Computed values

## orthorhombic RuAs2(001) with a rhombohedral MoS2(0001) overlayer
r2SCAN+rVV10 results
W_sep: 0.74 J m-2
shortest nearest-neighbor distance across the interface: 2.38 Å
interfacial dipole energy: 0.25 eV